DFT results

| compound | symmetry | method | principal component of the electric field gradient at the barium site [×10²¹ V/m²] | EFG asymmetry parameter η at the Ba site | Ba NQCC (absolute value) [MHz] | Ba NQR frequency ν$_{NQR}$ (highest line) [MHz] | principal component of the electric field gradient at the gallium site [×10²¹ V/m²] | EFG asymmetry parameter η at the Ga site |
|---|---|---|---|---|---|---|---|---|
| BaAu6Ga | R-3m | DFT (r2SCAN) | -6.41 | 0.00 | 36.6 | 18.3 | 15.1 | 0.00 |